DFT results

* P63/mmc WSe2(0001) with a P63/mmc C(0001) overlayer: r²SCAN+rVV10 (remark: this method failed a lab check: work of separation) ideal work of separation (W_sep) 0.358 J/m2
* ZnBeGe2As4 in I-4: DFT-r2SCAN (remark: signs depend on the cell's orientation) second-harmonic generation coefficient d14 103 pm/V, second-harmonic generation coefficient d31 -13.5 pm/V